DFT results

formula  symmetry  method  result
BaZnV₂O₇  P2₁/c  r²SCAN  magnitude of the Zn quadrupole coupling constant 16.2 MHz; frequency of the uppermost Zn NQR line 4.31 MHz
CuInV₄S₈  I-4m2  r²SCAN  magnitude of the In quadrupole coupling constant 33.8 MHz; frequency of the uppermost In NQR line 5.63 MHz; V-site V_zz -3.47 ×10²¹ V/m²; EFG asymmetry (V) 0.83; magnitude of the V quadrupole coupling constant 4.36 MHz; frequency of the uppermost V NQR line 0.866 MHz
HfTaMn₄  P-3m1  r²SCAN  magnitude of the Ta quadrupole coupling constant 487 MHz; frequency of the uppermost Ta NQR line 99.1 MHz
BiZnF₅  C2/c  r²SCAN  magnitude of the Zn quadrupole coupling constant 20.9 MHz; frequency of the uppermost Zn NQR line 6.21 MHz
GaCrTeO₆  P4₂nm  r2SCAN+U  magnitude of the Cr quadrupole coupling constant 4.40 MHz; frequency of the uppermost Cr NQR line 2.22 MHz; Te-site V_zz -3.43 ×10²¹ V/m²; EFG asymmetry (Te) 0.65
RbCuUTe₃  Cmcm  r2SCAN+rVV10  magnitude of the Cu quadrupole coupling constant 2.37 MHz; frequency of the uppermost Cu NQR line 1.19 MHz
La2RuZn  P21/m  r²SCAN  magnitude of the Zn quadrupole coupling constant 11.6 MHz; frequency of the uppermost Zn NQR line 3.44 MHz
Mg₂Zn₃Sn  P6₃/mmc  r²SCAN  magnitude of the Zn quadrupole coupling constant 22.4 MHz; frequency of the uppermost Zn NQR line 6.67 MHz; Sn-site V_zz 18.3 ×10²¹ V/m²; EFG asymmetry (Sn) 0.00
RbAcMgSe₃  P2₁/m  r2SCAN+rVV10  magnitude of the Mg quadrupole coupling constant 4.76 MHz; frequency of the uppermost Mg NQR line 1.28 MHz; Ac-site V_zz 18.4 ×10²¹ V/m²; EFG asymmetry (Ac) 0.18
Mg₂Mn₃ScS₈  C2/m  r²SCAN  magnitude of the Sc quadrupole coupling constant 7.13 MHz; frequency of the uppermost Sc NQR line 1.53 MHz
LaCoNb₂N₄  Cmcm  r²SCAN  magnitude of the Co quadrupole coupling constant 36.4 MHz; frequency of the uppermost Co NQR line 7.30 MHz; Nb-site V_zz -4.39 ×10²¹ V/m²; EFG asymmetry (Nb) 0.60; magnitude of the Nb quadrupole coupling constant 34.0 MHz; frequency of the uppermost Nb NQR line 5.49 MHz
Rb₂LiVO₄  Cmc2₁  r²SCAN  magnitude of the V quadrupole coupling constant 3.21 MHz; frequency of the uppermost V NQR line 0.681 MHz
RbCr₂HfO₈  C2/m  r2SCAN+U  magnitude of the Cr quadrupole coupling constant 9.78 MHz; frequency of the uppermost Cr NQR line 4.90 MHz; Hf-site V_zz -5.01 ×10²¹ V/m²; EFG asymmetry (Hf) 0.18; magnitude of the Hf quadrupole coupling constant 408 MHz; frequency of the uppermost Hf NQR line 87.2 MHz
SrZrWO₆  P-31c  r²SCAN  magnitude of the O quadrupole coupling constant 0.793 MHz; frequency of the uppermost O NQR line 0.212 MHz
UCrGa₂  P2₁/m  r²SCAN  magnitude of the Ga quadrupole coupling constant 15.2 MHz; frequency of the uppermost Ga NQR line 8.06 MHz
Ca₂Ni₃CuGe₄  P-4m2  r²SCAN  magnitude of the Cu quadrupole coupling constant 8.67 MHz; frequency of the uppermost Cu NQR line 4.34 MHz
Y₃MgIn  Cmcm  r²SCAN  magnitude of the In quadrupole coupling constant 3.42 MHz; frequency of the uppermost In NQR line 0.540 MHz
InO(OH)  P2₁3  r²SCAN  magnitude of the H quadrupole coupling constant 0.122 MHz; frequency of the uppermost H NQR line 0.092 MHz
Ba₇Sc(BO₃)₆  R-3  r²SCAN  magnitude of the B quadrupole coupling constant 2.57 MHz; frequency of the uppermost B NQR line 1.29 MHz
C₈H₂ClIN₂S₂Se₂  Pc  r2SCAN+rVV10  magnitude of the Cl quadrupole coupling constant 74.0 MHz; frequency of the uppermost Cl NQR line 37.1 MHz
BaSr₂Ga₂Al₃  P6₃/mmc  r²SCAN  magnitude of the Sr quadrupole coupling constant 0.537 MHz; frequency of the uppermost Sr NQR line 0.090 MHz; Ga-site V_zz -3.12 ×10²¹ V/m²; EFG asymmetry (Ga) 0.00; magnitude of the Ga quadrupole coupling constant 12.9 MHz; frequency of the uppermost Ga NQR line 6.44 MHz
Zr6ZnN  P-1  r²SCAN  magnitude of the N quadrupole coupling constant 0.644 MHz; frequency of the uppermost N NQR line 0.623 MHz
AcFeSbO₆  P-31c  r2SCAN+U  magnitude of the Sb quadrupole coupling constant 87.8 MHz; frequency of the uppermost Sb NQR line 24.8 MHz; O-site V_zz -7.73 ×10²¹ V/m²; EFG asymmetry (O) 0.84; magnitude of the O quadrupole coupling constant 4.79 MHz; frequency of the uppermost O NQR line 1.30 MHz
BaNi5Sb2  Immm  r²SCAN  magnitude of the Sb quadrupole coupling constant 168 MHz; frequency of the uppermost Sb NQR line 49.6 MHz
CaLa2Ag2Al7  R-3m  r²SCAN  magnitude of the La quadrupole coupling constant 8.30 MHz; frequency of the uppermost La NQR line 1.78 MHz; Ag-site V_zz -4.54 ×10²¹ V/m²; EFG asymmetry (Ag) 0.00
Mg₂Zr₄Ti  Cmmm  r²SCAN  magnitude of the Ti quadrupole coupling constant 3.40 MHz; frequency of the uppermost Ti NQR line 0.727 MHz
C20H11NO2  C2/c  r2SCAN+rVV10  magnitude of the N quadrupole coupling constant 3.92 MHz; frequency of the uppermost N NQR line 3.00 MHz
ZrNb2Mn9  R-3m  r²SCAN  magnitude of the Nb quadrupole coupling constant 16.1 MHz; frequency of the uppermost Nb NQR line 2.65 MHz
LaZn₁₁Ge  C2/m  r²SCAN  magnitude of the Ge quadrupole coupling constant 29.9 MHz; frequency of the uppermost Ge NQR line 4.96 MHz
LiSrBi  Pnma  r2SCAN+rVV10  magnitude of the Sr quadrupole coupling constant 12.6 MHz; frequency of the uppermost Sr NQR line 2.09 MHz; Bi-site V_zz 10.0 ×10²¹ V/m²; EFG asymmetry (Bi) 0.18; magnitude of the Bi quadrupole coupling constant 102 MHz; frequency of the uppermost Bi NQR line 17.0 MHz
Na₂Zn(CO₃)₂  R-3  r²SCAN  magnitude of the O quadrupole coupling constant 7.96 MHz; frequency of the uppermost O NQR line 2.11 MHz
Zr₂NbFe₅B₂  P4/mbm  r²SCAN  magnitude of the Nb quadrupole coupling constant 5.56 MHz; frequency of the uppermost Nb NQR line 0.927 MHz; B-site V_zz -0.02 ×10²¹ V/m²